Calculated properties

Crystal	Symmetry	Functional	Remark	Heat of formation [eV/atom]
Yb2O2S	P-3m1, no. 164	r2SCAN meta-GGA	-	-3.08
CuRuCo4Ni4	P2/m, no. 10	HSE06 hybrid DFT	doubtful: the cell isn't fully relaxed	-0.04
Cu2HgPbTe4	I-42m	PET-MAD-S 1.6 (machine-learned potential)	-	-0.16
ZrSeS2	P21/m, no. 11	r2SCAN+rVV10	-	-1.33